With r²SCAN+rVV10, we obtain for rhombohedral Li₂AgGe (lithium silver germanide) (No. 166) a unit cell volume (hexagonal axes) of 720.0 Å³ and a number of formula units Z of 12.
Calculations on orthorhombic CsNbB₂O₆ (No. 31) with optB88-vdW yield a unit-cell volume of 295.0 Å³ and a number of atoms in the cell of 20.
Calculations on cubic antiperovskite Ca₃NAs with r2SCAN meta-GGA yield a cell volume V (Z = 1) of 107.2 Å³.
Calculations on rhombohedral PbBi₆S₁₀ (lead bismuth sulfide) (No. 166) with DFT-LDA yield a conventional cell volume (hexagonal axes, Z = 3) of 1263 Å³ and a volume per atom of 24.77 Å³.